Within WC, WC-type NbN (P-6m2) is found to have a unit cell volume of 21.44 Å³, a number of formula units Z of 1 and a volume per atom of 10.72 Å³.
LuSiGeNbO8 (I-4m2) was studied in DFT-PBE, where its unit cell volume (24 atoms) equals 278.0 Å³.
rhombohedral CoPd2Pt4 (R3m, #160) was studied in EAM (force field), where its unit cell volume (hexagonal axes) equals 302.0 Å³, its number of atoms in the cell equals 21 and its volume per atom equals 14.38 Å³.
monoclinic Zn3SeTe2 (Cc, #9) was studied in DFT-PBEsol, where its unit-cell volume equals 622.6 Å³, its number of formula units Z equals 4 and its volume per atom equals 25.94 Å³.